First-principles data

r²SCAN+rVV10 run on C7H6F2 (space group No. 14) finished: volume of the unit cell = 564.0 Å³, number of atoms in the cell = 60, volume per atom = 9.400 Å³
r²SCAN run on Hf3Co6AlIn2 (space group Immm) finished: conventional cell volume (24 atoms) = 347.5 Å³, volume per atom = 14.48 Å³
PET-MAD-S 1.6 (machine-learned potential) run on Nb2 Pd1 (space group No. 140) finished: volume of the conventional unit cell (Z = 4) = 210.5 Å³
r²SCAN run on Ag1 C1 Ti2 (space group No. 194) finished: unit-cell volume (8 atoms) = 112.9 Å³